Simulation summary

Sr2Ca(AsO4)2 (R-3m), electrons by r2SCAN with spin–orbit coupling → largest ratio of power factor to scattering time at room temperature 2.7 ×10¹⁰ W/(m K² s), largest ratio of power factor to scattering time at 600 K 7.4 ×10¹⁰ W/(m K² s), largest ratio of power factor to scattering time at 900 K 13 ×10¹⁰ W/(m K² s)
Rh3Ge (I4/mcm) by r2SCAN → Rh 4d projected DOS at the Fermi level (states/eV per Rh atom) 0.96, Ge 4s projected DOS at the Fermi level (states/eV per Ge atom) 0.064, Ge 4p projected DOS at the Fermi level (states/eV per Ge atom) 0.11
Cd₃Tl₂Sb₃ (C2/m) by r2SCAN+rVV10 → one-dimensional rms displacement of Cd atoms at 0 K 0.050 angstrom, one-dimensional rms displacement of Tl atoms at 0 K 0.049 angstrom, one-dimensional rms displacement of Sb atoms at 0 K 0.043 angstrom
TiVInC (P6̄m2) by r2SCAN → interband part of Im ε(ω) at a photon energy of 3 eV 14, interband part of Im ε(ω) at a photon energy of 5 eV 13
Rb₂InTiBr₆ (P2₁/c) by r2SCAN+U+rVV10 → average Bader charge of Rb 0.86 e, average Bader charge of In 0.76 e, average Bader charge of Ti 1.80 e, average Bader charge of Br -0.71 e
Y6MgCo2 (Immm) by r2SCAN → average Bader charge of Y 0.97 e, average Bader charge of Mg -1.18 e, average Bader charge of Co -2.33 e
Ag₄Cl₅ (P1̄) by r2SCAN+rVV10 → reflectivity for light of wavelength 450 nm 9 %, reflectivity for light of wavelength 550 nm 8 %, reflectivity for light of wavelength 633 nm 7 %, reflectivity for light of wavelength 650 nm 7 %
LaPtO₃ (C2/m) by r2SCAN shifted to the HSE06 gap → calculated absorption threshold measured from the band-gap energy 0.70 eV, optical absorption edge at 10 μm⁻¹ (direct transitions only) 3.74 eV, direct contribution to the absorption coefficient at 589 nm 0.00 per μm, limiting efficiency of a 0.5-micrometre-thick solar cell based on the direct absorption spectrum 2.8 %